CaZnSbH (P3m1); r2SCAN shifted to the HSE06 gap; calculated onset above band gap 0.97 eV; onset of direct absorption at 10 per μm 2.67 eV; direct absorption at 589 nm 0.00 per μm; efficiency of an ideal solar cell 0.5 μm thick by direct absorption 6.7 %
Ca2NAt (R-3m); r2SCAN shifted to the HSE06 gap; calculated onset above band gap 0.15 eV; onset of direct absorption at 10 per μm 3.38 eV; direct absorption at 589 nm 0.00 per μm; efficiency of an ideal solar cell 0.5 μm thick by direct absorption 8.9 %
CsBiGeTe3 (P21/m); r2SCAN+rVV10 shifted to the HSE06 gap; calculated onset above band gap 0.32 eV; onset of direct absorption at 10 per μm 1.71 eV; direct absorption at 589 nm 22 per μm; efficiency of an ideal solar cell 0.5 μm thick by direct absorption 23.6 %
lithium hexafluororhodate(IV) (P42/mnm); r2SCAN shifted to the HSE06 gap; calculated onset above band gap 0.10 eV; onset of direct absorption at 10 per μm 2.61 eV; direct absorption at 589 nm 0.00 per μm; efficiency of an ideal solar cell 0.5 μm thick by direct absorption 10.7 %
Rb2GeAs2 (Ibam); r2SCAN+rVV10 shifted to the HSE06 gap; calculated onset above band gap 0.31 eV; onset of direct absorption at 10 per μm 2.23 eV; direct absorption at 589 nm 3.6 per μm; efficiency of an ideal solar cell 0.5 μm thick by direct absorption 19.3 %
SnNbF6 (C2/m); r2SCAN shifted to the HSE06 gap; calculated onset above band gap 0.21 eV; onset of direct absorption at 10 per μm 6.60 eV; direct absorption at 589 nm 0.00 per μm; efficiency of an ideal solar cell 0.5 μm thick by direct absorption 5.2 %
Cs2Y2PuS6 (C2/m); r2SCAN+rVV10 shifted to the HSE06 gap; calculated onset above band gap 0.12 eV; onset of direct absorption at 10 per μm 3.20 eV; direct absorption at 589 nm 0.00 per μm; efficiency of an ideal solar cell 0.5 μm thick by direct absorption 11.4 %
Ca2TiTaO6 (P21/m); r2SCAN+U shifted to the HSE06 gap; calculated onset above band gap 0.50 eV; onset of direct absorption at 10 per μm 2.89 eV; direct absorption at 589 nm 0.25 per μm; efficiency of an ideal solar cell 0.5 μm thick by direct absorption 14.6 %
Mg2SnSiP4 (I-4); r2SCAN shifted to the HSE06 gap; calculated onset above band gap 0.48 eV; onset of direct absorption at 10 per μm 3.02 eV; direct absorption at 589 nm 0.00 per μm; efficiency of an ideal solar cell 0.5 μm thick by direct absorption 7.2 %
Mn4SiO7 (P63); r2SCAN+U shifted to the HSE06 gap; calculated onset above band gap 0.02 eV; onset of direct absorption at 10 per μm 2.45 eV; direct absorption at 589 nm 0.00 per μm; efficiency of an ideal solar cell 0.5 μm thick by direct absorption 13.4 %
Tl2TbDySe4 (P2/m); r2SCAN+rVV10 shifted to the HSE06 gap (remark: 4f levels left out); calculated onset above band gap 1.16 eV; onset of direct absorption at 10 per μm 3.46 eV; direct absorption at 589 nm 0.00 per μm; efficiency of an ideal solar cell 0.5 μm thick by direct absorption 3.6 %
GeIr2Se5 (P2/m); r2SCAN+rVV10 shifted to the HSE06 gap; calculated onset above band gap 0.26 eV; onset of direct absorption at 10 per μm 2.27 eV; direct absorption at 589 nm 7.2 per μm; efficiency of an ideal solar cell 0.5 μm thick by direct absorption 23.8 %
K4Nd3TbSe8 (R-3m); r2SCAN+rVV10 shifted to the HSE06 gap (remark: 4f levels left out); calculated onset above band gap 0.61 eV; onset of direct absorption at 10 per μm 3.36 eV; direct absorption at 589 nm 0.00 per μm; efficiency of an ideal solar cell 0.5 μm thick by direct absorption 2.5 %
Ba3Si2P4 (C2/c); r2SCAN+rVV10 shifted to the HSE06 gap; calculated onset above band gap 0.22 eV; onset of direct absorption at 10 per μm 1.96 eV; direct absorption at 589 nm 20 per μm; efficiency of an ideal solar cell 0.5 μm thick by direct absorption 27.2 %
ScSbS3 (P21/m); r2SCAN+rVV10 shifted to the HSE06 gap; calculated onset above band gap 0.72 eV; onset of direct absorption at 10 per μm 2.68 eV; direct absorption at 589 nm 1.6 per μm; efficiency of an ideal solar cell 0.5 μm thick by direct absorption 13.9 %
CsPb2NpO6 (R3); r2SCAN shifted to the HSE06 gap; calculated onset above band gap 0.02 eV; onset of direct absorption at 10 per μm 3.37 eV; direct absorption at 589 nm 0.00 per μm; efficiency of an ideal solar cell 0.5 μm thick by direct absorption 12.9 %
Bi2CuSbO6 (P21/c); r2SCAN shifted to the HSE06 gap + SOC; calculated onset above band gap 0.10 eV; onset of direct absorption at 10 per μm 2.92 eV; direct absorption at 589 nm 0.00 per μm; efficiency of an ideal solar cell 0.5 μm thick by direct absorption 10.0 %
Na3Ba3Bi2As (P-62m); r2SCAN shifted to the HSE06 gap + SOC; calculated onset above band gap 0.33 eV; onset of direct absorption at 10 per μm 1.63 eV; direct absorption at 589 nm 20 per μm; efficiency of an ideal solar cell 0.5 μm thick by direct absorption 17.0 %
Y7FeBr12 (P-1); r2SCAN+rVV10 shifted to the HSE06 gap; calculated onset above band gap 0.08 eV; onset of direct absorption at 10 per μm 2.22 eV; direct absorption at 589 nm 7.2 per μm; efficiency of an ideal solar cell 0.5 μm thick by direct absorption 10.3 %
K4Zn2SnSi (Amm2); r2SCAN shifted to the HSE06 gap; calculated onset above band gap 0.38 eV; onset of direct absorption at 10 per μm 1.90 eV; direct absorption at 589 nm 28 per μm; efficiency of an ideal solar cell 0.5 μm thick by direct absorption 16.8 %
Rh2O3 (Pbcn); r2SCAN shifted to the HSE06 gap; calculated onset above band gap 0.05 eV; onset of direct absorption at 10 per μm 2.98 eV; direct absorption at 589 nm 0.00 per μm; efficiency of an ideal solar cell 0.5 μm thick by direct absorption 10.3 %
aluminum selenide (Imm2); r2SCAN+rVV10 shifted to the HSE06 gap; calculated onset above band gap 0.85 eV; onset of direct absorption at 10 per μm 4.47 eV; direct absorption at 589 nm 0.00 per μm; efficiency of an ideal solar cell 0.5 μm thick by direct absorption 3.7 %
Bi4MgS7 (Cm); r2SCAN shifted to the HSE06 gap + SOC; calculated onset above band gap 0.08 eV; onset of direct absorption at 10 per μm 1.80 eV; direct absorption at 589 nm 21 per μm; efficiency of an ideal solar cell 0.5 μm thick by direct absorption 28.0 %
K3ScTe3 (C2/m); r2SCAN+rVV10 shifted to the HSE06 gap; calculated onset above band gap 0.55 eV; onset of direct absorption at 10 per μm 3.40 eV; direct absorption at 589 nm 0.00 per μm; efficiency of an ideal solar cell 0.5 μm thick by direct absorption 3.6 %